Simulation summary

Sc2HfIn (P4/mmm)
functional: LDA
unit-cell volume (Z = 1): 84.38 Å³